| formula | space group | functional | result |
|---|---|---|---|
| KCrAs2OSe6 | C2 | r2SCAN+rVV10 | volume of the unit cell (Z = 2) 584.8 Å³; volume per atom 26.58 Å³ |
| CaIn7N2 | P-3m1 | r2SCAN+rVV10 | volume of the unit cell (Z = 1) 213.2 Å³ |
| NaBaInTe3 | P21/m, No. 11 | r2SCAN+rVV10 | unit cell volume (12 atoms) 439.2 Å³; volume per atom 36.60 Å³ |
| In2AsSe | P4/mmm, No. 123 | r2SCAN+rVV10 | unit cell volume (Z = 1) 93.52 Å³ |
| HfGa8C7 | R-3m | HSE06 | unit cell volume (hexagonal axes) 589.4 Å³; number of atoms in the cell 48; volume per atom 12.28 Å³ |
| Au2CdSnSeTe3 | Cm, No. 8 | HSE06 | unit-cell volume (16 atoms) 508.8 Å³ |
| Tl4Nb2O7 | P-3m1 | r2SCAN | cell volume V 266.1 Å³; number of formula units Z 1 |
| KGa3Al2SnP6 | P3m1, No. 156 | HSE06 | volume of the unit cell (13 atoms) 290.6 Å³ |
| Mg6Pt2Ag | P-3m1, No. 164 | EAM (force field) | unit cell volume 175.6 Å³; number of formula units Z 1 |
| HfGeO4 | Pmmm, No. 47 | PBEsol | unit cell volume 133.4 Å³; number of atoms in the cell 12 |
| Al2Te3Se2 | Cm, No. 8 | PBEsol | volume of the conventional unit cell (Z = 2) 388.7 Å³ |
| Al2PSb | P-4m2, No. 115 | PBEsol+D3(BJ) | unit cell volume 95.37 Å³; number of formula units Z 1 |
| Ta5Ga | Cmmm, No. 65 | r2SCAN | cell volume 209.8 Å³; number of formula units Z 2 |
| NaBrF2 | P63/mmc, No. 194 | LDA | cell volume (Z = 2) 134.4 Å³ |
| rock salt NaF | - | PET-OMat-S+D3(BJ) (machine-learned potential) | unit cell volume 98.78 Å³; number of formula units Z 4; volume per atom 12.35 Å³ |
| AlInWO6 | P312 | HSE12+SOC | unit cell volume (Z = 1) 93.20 Å³ |